DFT results

## BiMg₂ZrO₆ [R3]
r2SCAN results
net magnetic moment: 0.10 μB per atom

## Li₂SrCu₂P₂ [R3̄m]
r2SCAN results
net magnetic moment: 0.00 μB per atom

## MnCo2In3 [Cmmm]
LDA results
net magnetic moment: 0.79 μB per atom

## NiSc3O6 [P1]
r2SCAN+U results
remark: the magnetic order is undecided
net magnetic moment: 0.10 μB per atom

## NH4V3O7 [P-1]
r2SCAN+U+rVV10 results
net magnetic moment: 0.13 μB per atom

## Zn3BeS4 [I-42m]
r2SCAN results
net magnetic moment: 0.00 μB per atom

## ordered Ge₀.₇₅Si₀.₂₅Te [R3̄m]
r2SCAN+rVV10 results
net magnetic moment: 0.00 μB per atom

## AuCdZn₂ [Cmcm]
PBEsol results
net magnetic moment: 0.00 μB per atom

## RbCrCl3 [P-1]
r2SCAN+U+rVV10 results
net magnetic moment: 0.00 μB per atom

## Li2ScPaSe4 [P2/m]
r2SCAN results
net magnetic moment: 0.00 μB per atom

## Sc₂ZrTiAu₈ [I4/mmm]
r2SCAN results
net magnetic moment: 0.09 μB per atom

## AgCuF₅ [C2/m]
r2SCAN+U+rVV10 results
net magnetic moment: 0.14 μB per atom

## Na₂RuNbO₆ [I2₁2₁2₁]
r2SCAN results
net magnetic moment: 0.00 μB per atom

## AlCo3 [Pm-3m], -1.5% biaxial strain in the (001) plane
LDA results
net magnetic moment: 0.85 μB per atom

## Ti₂MoAl₃ [Cmmm]
r2SCAN results
net magnetic moment: 0.05 μB per atom

## YAgHg2F8 [I-4m2]
r2SCAN results
net magnetic moment: 0.00 μB per atom

## YZrCo₂ [P4/mmm]
r2SCAN results
net magnetic moment: 0.00 μB per atom

## Li₂ZnGeSe₄ [I4̄]
PBEsol results
net magnetic moment: 0.00 μB per atom

## CaFe2P2 [I4/mmm]
r2SCAN results
net magnetic moment: 0.00 μB per atom

## CuNi₉O₁₀ [P1̄]
r2SCAN+U results
remark: the magnetic order is undecided
net magnetic moment: 0.05 μB per atom

## MnAl₂Pd₉ [P3̄m1]
rVV10 results
net magnetic moment: 0.35 μB per atom

## K₂PbNiF₆ [Pmmn]
r2SCAN+U results
net magnetic moment: 0.00 μB per atom

## Ta2Ti2CN3 [P3m1]
r2SCAN results
net magnetic moment: 0.21 μB per atom

## Cs₆CaSn₈ [Pa3̄]
HSEsol results
net magnetic moment: 0.00 μB per atom